PBEsol+DMFT gives AlCo2Ge2 [P-3m1, no. 164] a Sommerfeld parameter γ of 4.550 mJ/(mol K²).
PBEsol+DMFT gives AgCo3Mo2 [P-6m2, no. 187] (lattice parameters set to Mo2Co3Ni values) a Sommerfeld parameter γ of 22.716 mJ/(mol K²).